Simulation summary

formula; space group; system; method; result
NbCo3Al2; P4/mmm; -; HSEsol; lowest optical phonon at the zone centre (negative if imaginary) 143.5 cm⁻¹
InGaBP3; Imm2; -; r2SCAN; "lowest optical phonon at the zone centre (negative if imaginary) 74.80 cm⁻¹; mean lattice thermal conductivity at 300 K 23.60 W/(m K); mean lattice thermal conductivity at 300 K with a single isotope of each element 24.03 W/(m K)"
MgPb2I6; C2/m; -1.5% uniaxial strain along [010]; HSE06+D3(BJ); lowest optical phonon at the zone centre (negative if imaginary) 11.96 cm⁻¹
Ru8GaGe2; Immm; -; PBEsol; lowest optical phonon at the zone centre (negative if imaginary) 68.53 cm⁻¹
InGaS2; R3m; +0.5% uniaxial deformation along [0001]; HSE06+D3(BJ); lowest optical phonon at the zone centre (negative if imaginary) 24.72 cm⁻¹
CaScCu2Ge2; P-3m1; -; MACE-MPA-0 (machine-learned potential); lowest optical phonon at the zone centre (negative if imaginary) 56.93 cm⁻¹
Cd4ZnSe2Te3; R3m; -; r2SCAN; "lowest optical phonon at the zone centre (negative if imaginary) 22.16 cm⁻¹; mean lattice thermal conductivity at 300 K 3.808 W/(m K); lattice thermal conductivity across the c axis at 300 K 4.118 W/(m K); mean lattice thermal conductivity at 300 K with a single isotope of each element 3.856 W/(m K)"
NbMoSi4; C2/m; 1.5 GPa; HSE06; lowest optical phonon at the zone centre (negative if imaginary) 204.5 cm⁻¹
Ca3W2N6; I4/mmm; -; PET-MAD-S 1.6 (machine-learned potential); lowest optical phonon at the zone centre (negative if imaginary) -36.92 cm⁻¹
Ag8SeF6; R-3; -; SevenNet-0 (machine-learned potential); lowest optical phonon at the zone centre (negative if imaginary) 12.08 cm⁻¹
ZnCd2Se3; P3m1; -2% uniaxial strain along [0001]; Stillinger-Weber (force field); lowest optical phonon at the zone centre (negative if imaginary) 33.35 cm⁻¹
ZrMoN2; P-6; -; PET-OMAD-S (machine-learned potential); lowest optical phonon at the zone centre (negative if imaginary) 171.3 cm⁻¹
ZrNbGe2Sb2; P4mm; -; MACE-MPA-0 (machine-learned potential); lowest optical phonon at the zone centre (negative if imaginary) 100.4 cm⁻¹
CdIn2SiO6; R3; -; PBEsol; "lowest optical phonon at the zone centre (negative if imaginary) 97.82 cm⁻¹; mean electronic relative permittivity 4.735; long-wavelength refractive index (mean over directions) 2.176; birefringence (extraordinary less ordinary index) -0.061"
V4MoC4; I4/m; -; r2SCAN; lowest optical phonon at the zone centre (negative if imaginary) 128.1 cm⁻¹
MgZn5Se6; Pmm2; -; PBEsol; "lowest optical phonon at the zone centre (negative if imaginary) 41.87 cm⁻¹; mean electronic relative permittivity 6.901; mean lattice thermal conductivity at 300 K 12.05 W/(m K); mean lattice thermal conductivity at 300 K with a single isotope of each element 12.47 W/(m K); long-wavelength refractive index (mean over directions) 2.627"